Calculated properties

formula & space group & functional & result \\
\hline
Ti$_2$V$_2$Mn & I4/mmm, No. 139 & r²SCAN & volume of the conventional unit cell 140.2 Å³; number of formula units Z 2 \\
Ca$_2$ThTe$_4$ & Cmmm, No. 65 & r²SCAN & cell volume 521.8 Å³; number of atoms in the cell 14 \\
MoFeP & Pnma & PET-OMat-S (machine-learned potential) & cell volume V 145.7 Å³; number of atoms in the cell 12 \\
LuSnSbO$_6$ & P312, No. 149 & r²SCAN & unit-cell volume 114.4 Å³; number of formula units Z 1; volume per atom 12.71 Å³ \\
AuSr$_2$N & #63 & r²SCAN & conventional cell volume (16 atoms) 375.8 Å³ \\
TiSnS$_4$ & Imma, No. 74 & PET-OMAD-S (machine-learned potential) & volume of the conventional unit cell 505.2 Å³; number of atoms in the cell 24; volume per atom 21.05 Å³ \\
Cs$_2$Na$_2$Mg$_4$As$_3$P & I4mm, No. 107 & r²SCAN & volume of the unit cell (24 atoms) 688.4 Å³; volume per atom 28.68 Å³ \\
HfSi2 & Immm & r²SCAN & cell volume V (Z = 2) 95.25 Å³ \\
Hf2V2CN2 & Imm2 & r²SCAN & cell volume V (14 atoms) 164.4 Å³; volume per atom 11.74 Å³ \\
NaRu(PO$_4$)$_2$ & R$\bar{3}$, No. 148 & r²SCAN & unit cell volume (hexagonal axes) 455.4 Å³; number of atoms in the cell 36; volume per atom 12.65 Å³ \\
MgAl$_2$SiO$_6$ & R3, No. 146 & SevenNet-l3i5 (machine-learned potential) & cell volume (hexagonal axes) 266.0 Å³; number of atoms in the cell 30 \\
HfMoN$_2$ & P$\bar{6}$m2, No. 187 & rSCAN & volume of the conventional unit cell (4 atoms) 42.80 Å³ \\
Lu$_2$GeO$_5$ & C2/c, No. 15 & r²SCAN & unit cell volume (64 atoms) 864.0 Å³; volume per atom 13.50 Å³ \\
W2AlGaS8 & Cm & SevenNet-0 (machine-learned potential) & cell volume 481.6 Å³; number of formula units Z 2 \\
Na4H2O2BrCl & Pm & CAM-B3LYP & conventional cell volume (Z = 1) 160.6 Å³ \\
OsAl2 & I4/mmm & revPBE+D3 & cell volume V 80.94 Å³; number of formula units Z 2; volume per atom 13.49 Å³ \\
Mo$_2$Ru$_3$Ni & P3m1, No. 156 & GGA-PBEsol & cell volume (6 atoms) 81.48 Å³ \\
CdHgTe$_2$ & P$\bar{4}$m2, No. 115 & SevenNet-0+D3(BJ) (machine-learned potential) & unit cell volume 140.2 Å³; number of atoms in the cell 4 \\
HfZrTiN$_3$ & P3m1, No. 156 & PET-OMat-S (machine-learned potential) & unit cell volume (Z = 1) 67.06 Å³ \\
Pb16ZrTi7O32 & Cm & r2SCANh & cell volume V 2013 Å³; number of formula units Z 2; volume per atom 17.97 Å³ \\
HfNbGe$_2$ & R$\bar{3}$m, No. 166 & GGA-PBE & cell volume (hexagonal axes) 228.5 Å³; number of atoms in the cell 12 \\
Y$_2$Pb$_5$Sn & Pmmm, No. 47 & r²SCAN & unit cell volume 227.4 Å³; number of atoms in the cell 8 \\
Mg5Ag8 & I4/m & r²SCAN & cell volume V 469.0 Å³; number of atoms in the cell 26 \\
AlIn$_3$N$_4$ & P3m1, No. 156 & GGA-PBE & unit cell volume (8 atoms) 117.4 Å³; volume per atom 14.68 Å³ \\
Ti$_2$Ge & P$\bar{6}$2m, No. 189 & r²SCAN & unit-cell volume (9 atoms) 146.2 Å³ \\
CuAl & R$\bar{3}$m, No. 166 & GGA-PBEsol & conventional cell volume (hexagonal axes, Z = 3) 80.38 Å³ \\
BaSb(PO$_4$)$_2$ & P$\bar{3}$, No. 147 & r²SCAN & cell volume (12 atoms) 168.8 Å³ \\
Fr$_3$TeS & P$\bar{6}$, No. 174 & PET-MAD-S 1.6 (machine-learned potential) & cell volume 465.1 Å³; number of atoms in the cell 10; volume per atom 46.51 Å³ \\
K$_2$GeH$_6$ & Fm$\bar{3}$m, No. 225 & GGA-PBEsol & volume of the unit cell (36 atoms) 463.8 Å³ \\
Cu$_2$MoO$_4$ & I4$_1$/amd, No. 141 & HSE & unit cell volume 486.9 Å³; number of atoms in the cell 28 \\
In3Al2BN6 & P3m1 & r²SCAN & unit-cell volume (12 atoms) 147.0 Å³; volume per atom 12.25 Å³ \\
Ba$_8$Ca$_8$Mo$_7$SeF$_{56}$ & P1, No. 1 & r2SCAN+U & unit cell volume 1211 Å³; number of atoms in the cell 80; volume per atom 15.14 Å³ \\